First-principles data

compound, symmetry, method, net magnetic moment μ [Bohr magnetons per atom]
OsHCl6, P-1, r2SCAN+rVV10, 0.0